Computed values

crystal & symmetry & case & method & remark & lowest zone-centre optic mode frequency (negative when imaginary) [cm⁻¹] \\
\hline
trigonal Sn$_2$GeSe$_3$ & No. 156 & (11$\bar{2}$0) biaxial strain, ε$_∥$ = +1.6%, ε$_⊥$ = 0 & SOGGA11 & doubtful: differences from other cells or methods may come from unequal k-meshes, smearings or other settings & 72.96 \\